Simulation summary

| Formula | Symmetry | Case | Theory | Result |
|---|---|---|---|---|
| Sc5Co2In2Ga | P4/mbm, #127 | - | r2SCAN | formation energy per atom -0.39 eV/atom |
| Ba2TiS4 | Pnma, #62 | - | r2SCAN+rVV10 | nearest-neighbour bond length d(Ti–S) 2.22 angstrom; nearest-neighbour bond length d(Ba–S) 3.15 angstrom |
| Ba2MnInS5 | Cmc21 | - | r2SCAN+rVV10 | Néel transition temperature 99 K; mean-field ordering temperature 297 K; paramagnetic Curie–Weiss temperature -169 K; bandwidth of spin-wave excitations 41 meV; maximum magnon velocity 21 km s⁻¹ |
| Rh2IrO6 | Pnnm, #58 | - | r2SCAN | ħω_p (intraband, unscreened) 2.24 eV; lowest bare plasma energy over all polarisations 1.32 eV; lowest volume plasmon energy Ep 10.33 eV; absorptance averaged over the solar spectrum in the opaque limit 64 %; T_vis of a 10 nm film 55 %; hyperbolic spectral bandwidth Δ(ħω) 0.00 eV |
| La3P2O | Immm, #71 | - | PBEsol | lowest ω_opt(Γ) (< 0 if imaginary) -88.27 cm^-1 |
| Ta2Co2GaSb | I-42d, #122 | T = 600 K | r2SCAN | grain-interior phonon thermal conductivity parallel to a at 100 nm grain size 5.4 W/mK; grain-interior phonon thermal conductivity parallel to b at 100 nm grain size 5.4 W/mK; intragranular κ_lat along the c axis (grain size 100 nm) 4.5 W/mK |
| TlCuOsCl6 | C2 | - | r2SCAN+rVV10 | E_hull 85 meV/atom; atomisation energy per atom 3.33 eV/atom; crystallographic density Dx 4.74 g/cc; DFT+SOC formation energy -0.767 eV/atom |
| La8CuSn2 | C2/m, #12 | - | r2SCAN | volume-normalized absorption cross section of a small nanosphere in water (400–700 nm) 18 μm²/μm³; volume-normalized absorption cross section of a small nanosphere in water (700–1350 nm) 4.7 μm²/μm³ |